DFT results

Al₄GeSnTe₂ (I4̄, tetragonal), +2.4% uniaxial strain along [110], other dimensions held by r2SCAN meta-GGA -> calculated VBM–CBM gap 1.1 eV
CoCrF₆ (R3̄, rhombohedral) by PET-OMat-S (machine-learned potential) (remark: not the ground state) -> lowest Γ-point phonon frequency excluding acoustic modes (imaginary reported as negative) 113.1 cm-1
AgPtRhSn (F4̄3m, cubic) by r2SCAN meta-GGA -> R(450 nm) 42 %, R(550 nm) 48 %, R(633 nm) 54 %, R(650 nm) 55 %
ilmenite MgO₃Sn, point defect Al_Mg, in the growth that favours it most by r2SCAN with HSE06 band edges (remark: further charges may be stable) -> formation energy with the Fermi level at midgap -0.30 eV
Ag (111)/ilmenite-type MgTiO₃ (101̄4) by r2SCAN+rVV10 with HSE06 band edges -> ΦBn 1.23 eV
Au₁₁NiSr (C2/m, monoclinic) by r2SCAN meta-GGA -> dNN(Ni–Au) 2.67 Å, smallest gold–gold separation d_min 2.74 Å, dNN(Sr–Au) 3.24 Å
C4H18N2O9P2Zn (P-1) by r2SCAN+rVV10 -> conduction-band density-of-states effective mass 1.0 m_e, conduction band effective density of states Nc at 300 K 2.5e+19 cm^-3, energy of the next conduction band above the lowest one 0.92 eV, valence band DOS mass 18 m_e, effective density of states at the valence band edge at 300 K 1.9e+21 cm^-3, splitting of the top two valence bands 0.11 eV
HfZr2TiO8 (Imm2), (100) surface, 10.1 Å film by HSE06 hybrid DFT (remark: doubtful: a label or description may not fit the structure that was computed) -> calculated direct band gap 3.345 eV